Computed values

a 1.4-micron Ga3InP4 layer with 3E16/cm³ doping was studied in PBEsol, where its formation energy with respect to the binary compounds equals 21.0 meV/atom.